Simulation summary

[r²SCAN] Co6Hf5Mg (space group Immm, No. 71): principal EFG component Vzz at the Mg site = -0.23 ×10²¹ V/m², Mg quadrupolar asymmetry parameter ηQ = 0.02, Mg NQCC (absolute value) = 1.12 MHz, highest Mg NQR frequency = 0.337 MHz
[r²SCAN] F8KReTl2 (space group P2/m, No. 10): principal EFG component Vzz at the Re site = -28.1 ×10²¹ V/m², Re quadrupolar asymmetry parameter ηQ = 0.34, Re NQCC (absolute value) = 1316 MHz, highest Re NQR frequency = 387 MHz
[r²SCAN] Bi3Cl2KO4 (space group Cmcm, No. 63): principal EFG component Vzz at the K site = 0.49 ×10²¹ V/m², K quadrupolar asymmetry parameter ηQ = 0.62, K NQCC (absolute value) = 0.710 MHz, highest K NQR frequency = 0.377 MHz, principal EFG component Vzz at the O site = -7.20 ×10²¹ V/m², O quadrupolar asymmetry parameter ηQ = 0.29
[r²SCAN] CuSb(PO4)2 (space group P21/m): principal EFG component Vzz at the Cu site = 11.9 ×10²¹ V/m², Cu quadrupolar asymmetry parameter ηQ = 0.97, Cu NQCC (absolute value) = 63.2 MHz, highest Cu NQR frequency = 36.2 MHz, principal EFG component Vzz at the Sb site = 4.89 ×10²¹ V/m², Sb quadrupolar asymmetry parameter ηQ = 0.19